We ran r²SCAN+rVV10 on ZrWCoSi2 in I-4m2 and found that its net spin moment is 0.43 μB per atom.

When triclinic V2CrCl6 in P-1 is calculated with r²SCAN+U+rVV10, the net spin moment is 0.00 μB per atom.

When tetragonal Pd4Fe in I4/m is calculated with r²SCAN, the net spin moment is 0.92 μB per atom.

We ran r²SCAN+rVV10 on tetragonal In2CdGeAs4 in I-4 and found that its net spin moment is 0.00 μB per atom.

We ran r²SCAN+rVV10 on PuMg2Bi2 in P-3m1 and found that its net spin moment is 1.20 μB per atom.

When hexagonal InNi4Sb in P-6m2 is calculated with r²SCAN, the net spin moment is 0.00 μB per atom.

We ran r²SCAN on CsPt9CuSiAs2 in Pmma and found that its net spin moment is 0.00 μB per atom.

When monoclinic VMg3O4 in P2/c is calculated with r²SCAN+U, the net spin moment is 0.00 μB per atom.

When orthorhombic Bi4NiMo in P2_12_12 is calculated with r²SCAN+rVV10, the net spin moment is 0.00 μB per atom.

When Mn2Ni2Sn3 in Pnma is calculated with r²SCAN, the net spin moment is 0.00 μB per atom.

When rhombohedral Al2CoFe4 in R-3m (under an applied pressure of 4 GPa) is calculated with GGA-PBEsol, the net spin moment is 1.04 μB per atom.

We ran GGA-PBEsol on tetragonal In2CoSc3(110) in P4/mmm (d_slab = 4.5 Å) and found that its net spin moment is 0.00 μB per atom.

When triclinic Co2V3WP6O24 in P1 is calculated with r²SCAN+U, the net spin moment is 0.03 μB per atom.

When rhombohedral Co9Sc2Ca in R-3m is calculated with r²SCAN, the net spin moment is 1.09 μB per atom.

We ran r²SCAN on cubic Au3Cs4 in I-43d and found that its net spin moment is 0.00 μB per atom.

When monoclinic AlTi2BaO6 in Cm (-2% uniaxial deformation along [001]) is calculated with GGA-PBEsol, the net spin moment is 0.09 μB per atom.

When orthorhombic Pt3Ti2 in Cmcm is calculated with r²SCAN, the net spin moment is 0.00 μB per atom.

When orthorhombic Ga4Sc4Y3 in Immm is calculated with r²SCAN, the net spin moment is 0.00 μB per atom.

When orthorhombic Fe3Mn in Imm2 is calculated with r²SCAN, the net spin moment is 3.03 μB per atom.

When spinel MgGa2O4 in Fd-3m is calculated with r²SCAN, the net spin moment is 0.00 μB per atom.

When hexagonal AcCl3 in P6_3/m is calculated with r²SCAN+rVV10, the net spin moment is 0.00 μB per atom.

We ran HSE on hexagonal GaFe in P6/mmm and found that its net spin moment is 1.22 μB per atom.

When triclinic KCu4P3O12 in P-1 is calculated with r²SCAN+U, the net spin moment is 0.00 μB per atom.

We ran r²SCAN on monoclinic NbPtLaO6 in P2_1/c and found that its net spin moment is 0.00 μB per atom.